Computed values

We ran HSE06 on CsHoSiS₄ (space group P2₁2₁2₁) (remark: 4f levels left out) and found that its computed band gap is 3.95 eV.

When BaMgAlSn2 (space group I-4m2) (+2.25% shear strain between [001] and [100]) is calculated with PET-MAD-S 1.6 (machine-learned potential), the lowest optical phonon at the zone centre (negative if imaginary) is 47.18 cm⁻¹.

We ran r2SCAN on Ag₂Sc₂NpS₆ (silver scandium neptunium sulfide) (space group C2/m) and found that its volume is 22.2 Å³ per atom.

We ran r²SCAN+rVV10 on Cs6AgAu2Br3 (space group C2/m) and found that its energy above hull is 106 meV/atom, its cohesive energy is 2.69 eV/atom, its density is 4.50 g/cm³ and its formation energy with spin-orbit coupling is -1.012 eV/atom.

When monoclinic WO₂ (space group P2₁/c) is calculated with LAK, the spin moment of W is 0.23 μB.

We ran r2SCAN on TiZn (space group P4/mmm) and found that its states at the Fermi level per eV per atom of its element (Ti 3d) is 0.83 and its states at the Fermi level per eV per atom of its element (Zn 3d) is 0.014.

When Si₀.₆₄B₀.₃₆O₀.₆₂₆N₀.₇₉₆ glass is calculated with r²SCAN+rVV10 (remark: a learned potential made the glass), the density is 2.378 g/cm³, the Young's modulus is 117.459 GPa, the mean coordination of the cations is 3.583, the mean bond length is 1.618 Å and the formation energy is -1.693 eV/atom.

When antisite Sr on the Zn sublattice in SrZnO₂ (strontium zinc oxide) (space group Pnma) (in the growth regime where the defect forms most readily) is calculated with r²SCAN with HSE06 band edges (remark: further charges may be stable), the formation energy with Fermi level in mid gap is 1.58 eV.

We ran HSE06 on Sr₆YRh(BO₃)₆ (space group R-3) and found that its electronic permittivity is 3.16, its refractive index is 1.78, its birefringence is 0.040, its reflectance below the gap is 0.079 and its electronic polarisability is 39.4 Å³ per formula unit.

When the Hf-Ti compound HfTi₅ (space group Immm) is calculated with r2SCAN, the interband ε2 (0.5 eV) is 38, the interband ε2 (0.75 eV) is 65, the interband ε2 (1 eV) is 48, the interband ε2 (1.25 eV) is 30, the interband ε2 (1.5 eV) is 25 and the interband ε2 (2 eV) is 28.

We ran r2SCAN on the Y-Ni-Rh-Ga compound Y₂NiRhGa₄ (space group Amm2) and found that its elastic constant (C44) is 30.8 GPa, its elastic constant (C55) is 55.1 GPa and its elastic constant (C66) is 88.4 GPa.

When Nb3Bi (space group Pm-3n) is calculated with r2SCAN, the wavelength (dip in reflectance) is 450 nm and the reflectance (dip in reflectance) is 54 %.

When La3Au3Bi4 (space group I-43d) is calculated with r²SCAN+rVV10, the mean Bader basin volume (La) is 22.9 Å³, the mean Bader basin volume (Au) is 26.0 Å³ and the mean Bader basin volume (Bi) is 32.3 Å³.

When Tl₃Y₂USe₆ (thallium yttrium uranium selenide) (space group C2/m) is calculated with r²SCAN+rVV10, the electron effective mass is 0.96 electron masses.

When C₁₂H₁₄N₂O₄Zn (space group P-1) is calculated with r²SCAN + SOC, the valence spin splitting is 0.00 meV, the valence spin splitting coefficient α is 0.00 eV Å, the conduction spin splitting is 0.00 meV and the conduction spin splitting coefficient α is 0.00 eV Å.

We ran r²SCAN + SOC on MgCu4Sn (space group F-43m) (remark: The undoped crystal's own electrons and holes change the coefficient by 10 μV/K or more up to 10²¹ per cm³ at 300 K, up to 10²¹ at 600 K and up to 10²¹ at 900 K, and the second set's often at heavier doping and lower temperature too. Those values hang on the overlap, and on giving electrons and holes the same relaxation time. r2SCAN can close a real gap. HSE06 gives these bands no gap) and found that its undoped Seebeck coefficient with scattering by density of states (300 K) is -6 μV/K, its undoped Seebeck coefficient with scattering by density of states (600 K) is -13 μV/K and its undoped Seebeck coefficient with scattering by density of states (900 K) is -21 μV/K.

We ran PBEsol on VAs₂ (vanadium arsenide) (space group C2/m) and found that its shear modulus (Hill average) is 103.6 GPa, its Young's modulus (Hill average) is 247.5 GPa, its Poisson's ratio (Hill average) is 0.195, its longitudinal speed of sound in a polycrystal is 6.197 km/s, its transverse speed of sound in a polycrystal is 3.815 km/s and its elastic Debye temperature is 501.3 K.

We ran PBE on Cs₂CdSn₃Se₈ (cesium cadmium tin selenide) (space group P2₁2₁2₁) and found that its formation energy is -0.68 eV per atom.

When BeZnSe₂ (beryllium zinc selenide) (space group Pna2₁) (pressure: 1.5 GPa) is calculated with r2SCAN (remark: without LO-TO splitting), the highest zone-center phonon is 524 cm⁻¹.

When PbMgMn2F8 (space group Cmmm) is calculated with r²SCAN+U, the formation energy is -3.02 eV per atom.

When La₃Ge (lanthanum germanide) (space group Pnma) is calculated with r2SCAN, the mean Bader basin volume (La) is 33.0 Å³ and the mean Bader basin volume (Ge) is 34.7 Å³.

When CsRbZrO₃ (cesium rubidium zirconium oxide) (space group C2/c) is calculated with r2SCAN, the electron density of states mass is 0.46 m_e, the effective density of conduction states at 300 K is 7.9e+18 per cm³, the distance to the next conduction band is 1.04 eV, the hole mass is 3.4 m_e, the hole density of states mass is 4.9 m_e and the effective density of valence states at 300 K is 2.7e+20 per cm³.

We ran r²SCAN+rVV10 on a rhodium(100) (Fm-3m)/strontium selenide (100) (Fm-3m) stack (remark: this method failed a lab check: work of separation) and found that its work of separation is 1.68 J/m².

We ran r²SCAN+rVV10 on Ba₆As₃N (space group R-3) and found that its electron mass (in the ab plane) is 0.31 m_e and its electron mass (along c) is 0.34 m_e.

When Ti₃TaSn₂C₂ (titanium tantalum tin carbide) (space group P3m1) is calculated with r2SCAN, the states at the Fermi level is 0.46 per eV per atom.

When Sb₂SiTe₄ (space group R-3m) is calculated with HSE06 + SOC, the undoped Seebeck coefficient with scattering by density of states (300 K) is 165 μV/K and the undoped Seebeck coefficient with scattering by density of states (600 K) is 81 μV/K.

We ran PET-MAD-S 1.6 (machine-learned potential) on GeSe2 (space group I-42d) and found that its volume is 28.0 Å³ per atom.

We ran r²SCAN + SOC on MnInCr₄S₈ (manganese indium chromium sulfide) (space group F-43m) and found that its orbital moments (spins along a, Mn) is 0.003 μB and its orbital moments (spins along a, Cr) is -0.020 μB.

We ran r2SCAN on Ti₂FeB₂ (titanium iron boride) (space group P4/mbm) and found that its field gradient Vzz (B) is 0.14 ×10²¹ V/m², its field gradient's asymmetry (B) is 0.39, its quadrupole coupling size (B) is 0.137 MHz and its highest NQR line (B) is 0.070 MHz.

We ran r2SCAN on the Ba-Ag-In compound Ba₂AgIn₃ (space group Cm) and found that its elastic constant (C44) is 21.0 GPa, its elastic constant (C55) is 12.7 GPa, its elastic constant (C66) is 20.7 GPa, its elastic constant (C15) is 0.2 GPa, its elastic constant (C25) is 2.8 GPa and its elastic constant (C35) is -4.9 GPa.

When Zn3Al (space group C2/m) (-2% biaxial strain in the (010) plane) is calculated with HSE06, the lowest optical phonon at the zone centre (negative if imaginary) is 78.90 cm⁻¹.

When TmPtP (thulium platinum phosphide) (space group P-6m2) is calculated with r2SCAN, the mean Bader charge (Tm) is 1.82 e, the mean Bader charge (Pt) is -1.15 e and the mean Bader charge (P) is -0.67 e.